We ran HSE06 on MgMn2B2 (I4/mmm) (remark: doubtful: it relaxed to a cell whose proportions differ from the given one's by over 8%) and found that its unit cell volume (Z = 2) is 124.3 Å³. When YNbSi (I4/mmm) is calculated with r2SCAN, the unit cell volume (Z = 4) is 248.8 Å³. When Zr2AlC MAX phase (P63/mmc) is calculated with HSE06, the volume of the unit cell is 138.0 Å³ and the number of formula units Z is 2. We ran r2SCAN on La3YSc4Sb4 (I4mm) and found that its cell volume V is 671.9 Å³ and its number of atoms in the cell is 24. When GaMoO4F (P4/nmm) is calculated with SevenNet-l3i5+D3(BJ) (machine-learned potential), the unit cell volume is 187.2 Å³ and the number of atoms in the cell is 14. When Ti2TaMoSi4 (Pmm2) is calculated with PET-OMAD-S (machine-learned potential), the unit cell volume is 117.3 Å³, the number of formula units Z is 1 and the volume per atom is 14.66 Å³. When bcc Fe (Im-3m) is calculated with PBEsol, the unit cell volume is 21.60 Å³ and the number of atoms in the cell is 2. When Na3ReO5 (P3121) is calculated with HSE06, the conventional cell volume is 362.3 Å³ and the number of atoms in the cell is 27. When ZrPdAuPb (F-43m) is calculated with optB88-vdW, the conventional cell volume is 322.3 Å³, the number of atoms in the cell is 16 and the volume per atom is 20.14 Å³. We ran r2SCAN on Pb2CSi (P-4m2) and found that its volume of the conventional unit cell (Z = 1) is 96.71 Å³. We ran PBEsol on CsGeSbBr6 (P312) and found that its conventional cell volume (Z = 1) is 359.2 Å³ and its volume per atom is 39.91 Å³. When La7Pd2Ag2 (Imm2) is calculated with r2SCAN, the cell volume V (22 atoms) is 680.5 Å³ and the volume per atom is 30.93 Å³. We ran PET-OMAD-S (machine-learned potential) on Al4BSb5 (R3m) and found that its unit cell volume (hexagonal axes, 30 atoms) is 804.7 Å³. When MgZn3O4 (Pm) is calculated with PET-OMAD-S (machine-learned potential), the unit cell volume is 189.2 Å³, the number of formula units Z is 2 and the volume per atom is 11.83 Å³. We ran vdW-DF-cx on AuTlMn3O8 (Cm) and found that its cell volume is 302.1 Å³ and its number of atoms in the cell is 26. When Na2TlNb3O9 (P3c1) is calculated with r²SCAN+rVV10, the volume of the unit cell is 378.3 Å³, the number of formula units Z is 2 and the volume per atom is 12.61 Å³. When InGaAl6Sb8 (Cm) is calculated with PBEsol, the conventional cell volume is 954.8 Å³, the number of atoms in the cell is 32 and the volume per atom is 29.84 Å³. We ran r²SCAN+rVV10 on ZrNBr (Pmmn) and found that its conventional cell volume is 129.2 Å³, its number of atoms in the cell is 6 and its volume per atom is 21.54 Å³. When CaZrV2O8 (I-4m2) is calculated with PET-OMat-S (machine-learned potential), the volume of the conventional unit cell (24 atoms) is 313.8 Å³ and the volume per atom is 13.08 Å³. When 1T-TiSeS is calculated with vdW-DF3-opt2, the unit cell volume is 60.03 Å³, the number of formula units Z is 1 and the volume per atom is 20.01 Å³. When Ba2ZnGa (P4/mmm) is calculated with PET-OMat-S (machine-learned potential), the unit cell volume is 140.0 Å³ and the number of atoms in the cell is 4. When NaMg4 (P21/m) is calculated with r2SCAN, the unit cell volume is 2002 Å³ and the number of formula units Z is 16. When antiperovskite Na3OCl is calculated with LDA, the cell volume (5 atoms) is 84.51 Å³ and the volume per atom is 16.90 Å³. When Cr2O5 (I213) is calculated with r²SCAN+U, the unit-cell volume is 764.4 Å³, the number of atoms in the cell is 28 and the volume per atom is 27.30 Å³. We ran PET-OMAD-S (machine-learned potential) on NaCa2NSe (P4/mmm) and found that its volume of the conventional unit cell (Z = 1) is 100.8 Å³ and its volume per atom is 20.15 Å³. We ran rev-vdW-DF2 on ZrMoS2Te2 (P-6m2) and found that its unit cell volume (Z = 1) is 133.9 Å³. We ran r2SCAN on KBF4 (I-4) and found that its volume of the conventional unit cell is 158.9 Å³ and its number of atoms in the cell is 12. When Ba2CuZrN3 (C2/m) is calculated with r2SCAN, the volume of the unit cell is 593.6 Å³, the number of atoms in the cell is 28 and the volume per atom is 21.20 Å³. We ran PBEsol on PtAg2Cu (Cmmm) and found that its unit cell volume is 119.9 Å³, its number of formula units Z is 2 and its volume per atom is 14.99 Å³. When Ti6AlGaN2 (Amm2) is calculated with SevenNet-0 (machine-learned potential), the cell volume V is 281.5 Å³ and the number of formula units Z is 2. When Ca2NiAu3Ga4 (P-4m2) is calculated with r2SCAN, the unit cell volume (Z = 1) is 192.6 Å³ and the volume per atom is 19.26 Å³. When TiBr2Cl (Amm2) is calculated with rev-vdW-DF2, the unit cell volume is 430.3 Å³ and the number of formula units Z is 4.